Simulation summary

r2SCAN+rVV10 predicts that molybdenum disilicide (001) covered by thallium(0001) has a work of separation of 1.44 J/m2, an interfacial work of adhesion (bounded above by 2γ of the metal) of 0.94 J/m2, an equilibrium contact angle of 0 degrees and an interfacial spacing d of 2.27 Å.
r2SCAN+rVV10 predicts that P42/nmc ZrO2(100) on Pcca BiGaO3(001) has a work of separation of 1.29 J/m2, a shortest nearest-neighbor distance across the interface of 2.09 Å and an interface dipole of -0.624 eV.
r2SCAN+rVV10 predicts that γ′-Cu₃Al(100) grown on orthorhombic nickel monosilicide (001) has a work of separation of 2.89 J/m2, a shortest nearest-neighbor distance across the interface of 2.23 Å and a contact potential difference Φ(Cu₃Al) − Φ(NiSi) of 0.336 eV.
r2SCAN+rVV10 predicts that fcc palladium(100) grown on cubic barium stannate (100) (remark: this method failed a lab check: work of separation) has a work of separation of 1.87 J/m2.
r2SCAN+rVV10 predicts that orthorhombic calcium sulfate (010) grown on cubic scandium oxide (100) has a work of separation of 1.02 J/m2, a shortest nearest-neighbor distance across the interface of 2.08 Å and an interface dipole of -0.202 eV.
r2SCAN+rVV10 predicts that P6/mmm MgB2(10-11) on Fd-3m Si(110) (remark: this method failed a lab check: work of separation) has a work of separation of 2.31 J/m2.
r2SCAN+rVV10 predicts that bcc lithium(110) grown on cubic LuMg(110), coincidence cell 2 has a work of separation of 1.44 J/m2, a shortest nearest-neighbor distance across the interface of 2.89 Å and a contact potential difference Φ(Li) − Φ(LuMg) of -0.619 eV.
r2SCAN+rVV10 gives cubic SiGe(110) grown on tetragonal Ba₂ZrO₄(001) a work of separation of 0.864 J/m2, a shortest nearest-neighbor distance across the interface of 1.63 Å and an interface dipole of 3.12 eV.
r2SCAN+rVV10 predicts that B2 TiTc(100) grown on orthorhombic barium hydride (100) (remark: this method failed a lab check: work of separation) has a work of separation of 1.99 J/m2.
r2SCAN+rVV10 predicts that orthorhombic Cs₂P₃(111) grown on paraelectric barium aluminate (0001) has a work of separation of 0.62 J/m2, a shortest nearest-neighbor distance across the interface of 2.47 Å and an interface dipole of -1.07 eV.
r2SCAN+rVV10 predicts that fcc rhodium(110) grown on tetragonal Ti₅Si₄(101) has a work of separation of 5.51 J/m2, a shortest nearest-neighbor distance across the interface of 2.26 Å and a contact potential difference Φ(Rh) − Φ(Ti₅Si₄) of -0.117 eV.
r2SCAN+rVV10 predicts that rhombohedral antimony telluride (0001) grown on chalcopyrite silver aluminum telluride (101) has a work of separation of 0.22 J/m2, a shortest nearest-neighbor distance across the interface of 2.89 Å and an interface dipole of -0.22 eV.